| compound | symmetry | functional | result |
|---|---|---|---|
| zinc metasilicate | C2/m, no. 12 | PET-OMat-S (machine-learned potential) | unit cell volume (Z = 4) 196.6 Å³; volume per atom 9.828 Å³ |
| hexagonal gallium mononitride | - | WC | volume of the unit cell 46.19 Å³; number of atoms in the cell 4; volume per atom 11.55 Å³ |